DFT results

| compound | space group | functional | remark | result |
|---|---|---|---|---|
| TiVO₃ | Pm-3m, no. 221 | PBEsol | not the ground state | volume 10.9 Å³ per atom |
| V3Ni5 | Cmmm | r2SCAN | - | elastic constant (C11) 270 GPa; elastic constant (C12) 145 GPa; elastic constant (C13) 187 GPa; elastic constant (C22) 332 GPa; elastic constant (C23) 181 GPa; elastic constant (C33) 252 GPa |